Simulation summary

Compound & Space group & Method & Result \\
\hline
Ac2SeSBr2 & P-4m2 & GGA-PBEsol & cell volume V (Z = 1) 191.1 Å³; volume per atom 31.85 Å³ \\
Co4YGdB4 & P4/mmm & r2SCAN meta-GGA & cell volume 118.8 Å³; number of atoms in the cell 10; volume per atom 11.88 Å³ \\
WK2Br3Cl3 & Fmm2 & r2SCAN meta-GGA & cell volume V (36 atoms) 1032 Å³ \\
AlGaCu2Se2S2 & C2 & r2SCAN meta-GGA & volume of the unit cell (16 atoms) 320.5 Å³ \\
Gd5N & C2/m & r2SCAN+rVV10 & conventional cell volume (12 atoms) 336.6 Å³; volume per atom 28.05 Å³ \\
TeBr2 & P1 & r2SCAN+rVV10 & cell volume (6 atoms) 198.3 Å³; volume per atom 33.05 Å³ \\
TlKGeTe2S & C2/m & r2SCAN+rVV10 & unit cell volume (24 atoms) 789.6 Å³ \\
BiAgGe2P4 & I-4 & SevenNet-0 (machine-learned potential) & volume of the conventional unit cell (16 atoms) 382.1 Å³ \\
cassiterite (SnO2) & - & GGA-PBE & cell volume 75.71 Å³; number of formula units Z 2 \\
Rb2SrBeI6 & Pnma & r2SCAN meta-GGA & cell volume 1939 Å³; number of formula units Z 4 \\
Cu2NiCoTi4 & P4mm & GGA-PBE & unit-cell volume (8 atoms) 112.0 Å³; volume per atom 14.00 Å³ \\
Pt4Ti3 & I4/mmm & GGA-PBEsol & unit cell volume (14 atoms) 217.8 Å³; volume per atom 15.56 Å³ \\
AlRh2La2Si & P4mm & GGA-PBEsol & unit-cell volume 127.6 Å³; number of atoms in the cell 6; volume per atom 21.26 Å³ \\
CrAlCa2F10 & P-1 & HSE06 hybrid DFT & volume of the unit cell (Z = 1) 193.1 Å³; volume per atom 13.79 Å³ \\
Li2CrCO7P & P21 & r2SCAN+U & conventional cell volume (24 atoms) 256.8 Å³; volume per atom 10.70 Å³ \\
WVTi & Imma & GGA-PBE & volume of the conventional unit cell (12 atoms) 193.3 Å³ \\
Cs3H2F & Fmmm & r2SCAN meta-GGA & unit cell volume 720.4 Å³; number of atoms in the cell 24 \\
InY2 & P63/mmc & r2SCAN meta-GGA & unit cell volume (Z = 2) 170.4 Å³ \\
wurtzite GaAs & P63mc & GFN1-xTB (tight binding) & volume of the unit cell 96.29 Å³; number of formula units Z 2; volume per atom 24.07 Å³ \\
Fe3Ca4O9 & Cm & r2SCAN meta-GGA & cell volume 761.6 Å³; number of formula units Z 4; volume per atom 11.90 Å³ \\
AgW6 & R-3 & PET-OMat-S (machine-learned potential) & volume of the conventional unit cell (hexagonal axes, 21 atoms) 342.1 Å³; volume per atom 16.29 Å³ \\
TaRhAl2 & P4/mmm & GGA-PBE & volume of the conventional unit cell 61.88 Å³; number of atoms in the cell 4 \\
Cd2Ag3CuSi2S4Te4 & C2 & GGA-PBEsol & volume of the unit cell 797.3 Å³; number of formula units Z 2 \\
B1 RbI & - & rVV10 & volume of the unit cell (8 atoms) 390.1 Å³ \\
B6AsP2Sb3 & P31m & rSCAN & cell volume V 181.5 Å³; number of atoms in the cell 12; volume per atom 15.13 Å³ \\
SrO4 & P2/m & DFT-LDA & unit cell volume 67.89 Å³; number of atoms in the cell 5 \\
ReMo2TaS8 & P2/m & r2SCAN+D3(BJ) & volume of the unit cell (Z = 1) 217.1 Å³ \\
B2 SiRu & - & PET-OMat-S (machine-learned potential) & volume of the unit cell (2 atoms) 25.31 Å³ \\
SiSbH & R3m & r2SCAN+rVV10 & volume of the conventional unit cell (hexagonal axes) 208.2 Å³; number of formula units Z 3; volume per atom 23.13 Å³ \\
GaSc2O4 & P21/c & r2SCAN meta-GGA & cell volume (56 atoms) 684.9 Å³ \\
Zr3O & R-3c & SG4 & unit cell volume (hexagonal axes) 419.8 Å³; number of atoms in the cell 24 \\
alpha-ZrSi & - & PET-MAD-S 1.6 (machine-learned potential) & volume of the unit cell 141.6 Å³; number of atoms in the cell 8 \\